DFT results

[r2SCAN+U and HSE06] K2Li3FeO4 (P21/c): wavenumber of the most intense infrared band = 530 cm^-1, IR intensity of the most intense mode = 621 km/mol, total IR intensity = 4429 km/mol, highest longitudinal-optic (LO) polar mode frequency = 705 cm^-1
[DFT-r2SCAN] SrNaP3O9 (P-1, triclinic): wavenumber of the most intense infrared band = 877 cm^-1, IR intensity of the most intense mode = 1548 km/mol, total IR intensity = 8780 km/mol, highest longitudinal-optic (LO) polar mode frequency = 1334 cm^-1
[r2SCAN+U and HSE06] SrCrSnP3O12 (R-3, rhombohedral): wavenumber of the most intense infrared band = 1030 cm^-1, IR intensity of the most intense mode = 2794 km/mol, total IR intensity = 15129 km/mol, highest longitudinal-optic (LO) polar mode frequency = 1247 cm^-1
[DFT-r2SCAN] BaCa2Y6O12 (P-6): wavenumber of the most intense infrared band = 253 cm^-1, IR intensity of the most intense mode = 4955 km/mol, total IR intensity = 17753 km/mol, highest longitudinal-optic (LO) polar mode frequency = 633 cm^-1
[DFT-r2SCAN] Ag5YSr2S6 (C2/m, monoclinic): wavenumber of the most intense infrared band = 178 cm^-1, IR intensity of the most intense mode = 1023 km/mol, total IR intensity = 4299 km/mol, highest longitudinal-optic (LO) polar mode frequency = 341 cm^-1
[r2SCAN+U and HSE06] CrIn3F6 (R-3, rhombohedral): wavenumber of the most intense infrared band = 459 cm^-1, IR intensity of the most intense mode = 1265 km/mol, total IR intensity = 3986 km/mol, highest longitudinal-optic (LO) polar mode frequency = 523 cm^-1
[r2SCAN and HSE06] CeLi3Sb2 (P-3m1, trigonal): wavenumber of the most intense infrared band = 192 cm^-1, IR intensity of the most intense mode = 1064 km/mol, total IR intensity = 2432 km/mol, highest longitudinal-optic (LO) polar mode frequency = 375 cm^-1
[DFT-r2SCAN] BaZnBe2B2O6F2 (P-3, trigonal): wavenumber of the most intense infrared band = 1250 cm^-1, IR intensity of the most intense mode = 4756 km/mol, total IR intensity = 10093 km/mol, highest longitudinal-optic (LO) polar mode frequency = 1381 cm^-1
[DFT-r2SCAN] RuSe2 (Pa-3): wavenumber of the most intense infrared band = 276 cm^-1, IR intensity of the most intense mode = 769 km/mol, total IR intensity = 929 km/mol, highest longitudinal-optic (LO) polar mode frequency = 304 cm^-1
[DFT-r2SCAN] Zn2CaF6 (P-31m, trigonal): wavenumber of the most intense infrared band = 332 cm^-1, IR intensity of the most intense mode = 1053 km/mol, total IR intensity = 2122 km/mol, highest longitudinal-optic (LO) polar mode frequency = 491 cm^-1
[DFT-r2SCAN] Y2LiNaF8 (Cmcm, orthorhombic): wavenumber of the most intense infrared band = 351 cm^-1, IR intensity of the most intense mode = 347 km/mol, total IR intensity = 3448 km/mol, highest longitudinal-optic (LO) polar mode frequency = 585 cm^-1
[r2SCAN+U and HSE06] Ce2SeF4 (R-3m, rhombohedral): wavenumber of the most intense infrared band = 174 cm^-1, IR intensity of the most intense mode = 1124 km/mol, total IR intensity = 2831 km/mol, highest longitudinal-optic (LO) polar mode frequency = 438 cm^-1
[DFT-r2SCAN] cubic lutetia: wavenumber of the most intense infrared band = 286 cm^-1, IR intensity of the most intense mode = 1664 km/mol, total IR intensity = 3669 km/mol, highest longitudinal-optic (LO) polar mode frequency = 617 cm^-1
[r2SCAN+rVV10 and r2SCAN] Sb3O2F5 (P2/c, monoclinic): wavenumber of the most intense infrared band = 492 cm^-1, IR intensity of the most intense mode = 499 km/mol, total IR intensity = 5091 km/mol, highest longitudinal-optic (LO) polar mode frequency = 704 cm^-1
[DFT-r2SCAN] Ba6SrZr(BO3)6 (R-3): wavenumber of the most intense infrared band = 1134 cm^-1, IR intensity of the most intense mode = 7013 km/mol, total IR intensity = 26554 km/mol, highest longitudinal-optic (LO) polar mode frequency = 1346 cm^-1
[r2SCAN+rVV10 and r2SCAN] Ca3AlSb3 (Pnma): wavenumber of the most intense infrared band = 187 cm^-1, IR intensity of the most intense mode = 511 km/mol, total IR intensity = 2338 km/mol, highest longitudinal-optic (LO) polar mode frequency = 305 cm^-1
[DFT-r2SCAN] BiNa3O4 (P2/c, monoclinic): wavenumber of the most intense infrared band = 306 cm^-1, IR intensity of the most intense mode = 799 km/mol, total IR intensity = 3332 km/mol, highest longitudinal-optic (LO) polar mode frequency = 592 cm^-1
[DFT-r2SCAN] ZnMgS2 (Pna2_1, orthorhombic): wavenumber of the most intense infrared band = 294 cm^-1, IR intensity of the most intense mode = 277 km/mol, total IR intensity = 1326 km/mol, highest longitudinal-optic (LO) polar mode frequency = 406 cm^-1
[r2SCAN+rVV10 and r2SCAN] aluminum thiophosphate (P-42c, tetragonal): wavenumber of the most intense infrared band = 449 cm^-1, IR intensity of the most intense mode = 1455 km/mol, total IR intensity = 2055 km/mol, highest longitudinal-optic (LO) polar mode frequency = 599 cm^-1
[DFT-r2SCAN] IrSnCuS4 (Imma, orthorhombic): wavenumber of the most intense infrared band = 267 cm^-1, IR intensity of the most intense mode = 241 km/mol, total IR intensity = 829 km/mol, highest longitudinal-optic (LO) polar mode frequency = 389 cm^-1
[PBEsol+U] NbTaCrO6 (P4_2nm, tetragonal): wavenumber of the most intense infrared band = 472 cm^-1, IR intensity of the most intense mode = 2544 km/mol, total IR intensity = 12923 km/mol, highest longitudinal-optic (LO) polar mode frequency = 775 cm^-1
[r2SCAN and PBEsol+U] Fe2Ag2Sr3O5Se2 (I4/mmm, tetragonal): wavenumber of the most intense infrared band = 229 cm^-1, IR intensity of the most intense mode = 2758 km/mol, total IR intensity = 10597 km/mol, highest longitudinal-optic (LO) polar mode frequency = 768 cm^-1
[DFT-r2SCAN] α-calcium nitride: wavenumber of the most intense infrared band = 346 cm^-1, IR intensity of the most intense mode = 2522 km/mol, total IR intensity = 4409 km/mol, highest longitudinal-optic (LO) polar mode frequency = 518 cm^-1
[DFT-r2SCAN] BaSbF7 (P-1, triclinic): wavenumber of the most intense infrared band = 649 cm^-1, IR intensity of the most intense mode = 280 km/mol, total IR intensity = 1744 km/mol, highest longitudinal-optic (LO) polar mode frequency = 691 cm^-1
[r2SCAN and HSE06] vanadium monoselenide (P6_3/mmc, hexagonal): wavenumber of the most intense infrared band = 204 cm^-1, IR intensity of the most intense mode = 108 km/mol, total IR intensity = 205 km/mol, highest longitudinal-optic (LO) polar mode frequency = 274 cm^-1
[DFT-r2SCAN] Tb3WO9B (P6_3, hexagonal): wavenumber of the most intense infrared band = 1341 cm^-1, IR intensity of the most intense mode = 2370 km/mol, total IR intensity = 12812 km/mol, highest longitudinal-optic (LO) polar mode frequency = 1379 cm^-1
[DFT-r2SCAN] PdNa2P2O7 (C2/c, monoclinic): wavenumber of the most intense infrared band = 1010 cm^-1, IR intensity of the most intense mode = 1607 km/mol, total IR intensity = 6424 km/mol, highest longitudinal-optic (LO) polar mode frequency = 1230 cm^-1
[r2SCAN and HSE06] CuGeO3 (P21/c): wavenumber of the most intense infrared band = 546 cm^-1, IR intensity of the most intense mode = 708 km/mol, total IR intensity = 3134 km/mol, highest longitudinal-optic (LO) polar mode frequency = 816 cm^-1
[r2SCAN+rVV10 and r2SCAN] BaCsPS4 (Pnma, orthorhombic): wavenumber of the most intense infrared band = 548 cm^-1, IR intensity of the most intense mode = 485 km/mol, total IR intensity = 1803 km/mol, highest longitudinal-optic (LO) polar mode frequency = 585 cm^-1
[DFT-r2SCAN] BeZnSe2 (Pna2_1, orthorhombic): wavenumber of the most intense infrared band = 446 cm^-1, IR intensity of the most intense mode = 228 km/mol, total IR intensity = 1336 km/mol, highest longitudinal-optic (LO) polar mode frequency = 528 cm^-1
[r2SCAN+U and HSE06] PtNiSr3O6 (R-3c, rhombohedral): wavenumber of the most intense infrared band = 570 cm^-1, IR intensity of the most intense mode = 1509 km/mol, total IR intensity = 6056 km/mol, highest longitudinal-optic (LO) polar mode frequency = 648 cm^-1
[DFT-r2SCAN] Cr2ScAgO8 (I-4m2, tetragonal): wavenumber of the most intense infrared band = 848 cm^-1, IR intensity of the most intense mode = 4677 km/mol, total IR intensity = 10297 km/mol, highest longitudinal-optic (LO) polar mode frequency = 967 cm^-1